Crystal, Symmetry, Method, Result
ordered Rb0.25Na0.75CaCl3, "Im-3, #204", r2SCAN+rVV10, asymmetry parameter of the electric field gradient at Ca 0.00; unsigned quadrupole coupling constant (QCC) of Ca 0.049 MHz; maximum calcium nuclear quadrupole resonance (NQR) frequency 0.010 MHz; EFG Vzz (Cl) 2.88 ×10²¹ V/m²; asymmetry parameter of the electric field gradient at Cl 0.64; unsigned quadrupole coupling constant (QCC) of Cl 5.69 MHz
Hf2IrZn, "P4/mmm, #123", DFT-r2SCAN, asymmetry parameter of the electric field gradient at Hf 0.00; EFG Vzz (Zn) 2.63 ×10²¹ V/m²; asymmetry parameter of the electric field gradient at Zn 0.00
PuP2H8Cl6, "Fm-3m, #225", r2SCAN+rVV10, asymmetry parameter of the electric field gradient at Cl 0.00; unsigned quadrupole coupling constant (QCC) of Cl 9.36 MHz; maximum chlorine nuclear quadrupole resonance (NQR) frequency 4.68 MHz
In3PaF8, "Pm-3m, #221", DFT-r2SCAN, asymmetry parameter of the electric field gradient at F 0.00
ScHf4TaGe4, "P4/m, #83", DFT-r2SCAN, asymmetry parameter of the electric field gradient at Ta 0.00; unsigned quadrupole coupling constant (QCC) of Ta 217 MHz; maximum tantalum nuclear quadrupole resonance (NQR) frequency 46.4 MHz; EFG Vzz (Ge) 6.91 ×10²¹ V/m²; asymmetry parameter of the electric field gradient at Ge 0.11; unsigned quadrupole coupling constant (QCC) of Ge 32.8 MHz
Hg3HfO2F6, "R-3m, #166", r2SCAN+rVV10, asymmetry parameter of the electric field gradient at Hf 0.00; EFG Vzz (O) -17.2 ×10²¹ V/m²; asymmetry parameter of the electric field gradient at O 0.00
TaCrPt2, "P4/mmm, #123", DFT-r2SCAN, asymmetry parameter of the electric field gradient at Ta 0.00; EFG Vzz (Cr) 1.20 ×10²¹ V/m²; asymmetry parameter of the electric field gradient at Cr 0.00
Ta2Pt3Zn, P4/mmm, DFT-r2SCAN, asymmetry parameter of the electric field gradient at Ta 0.00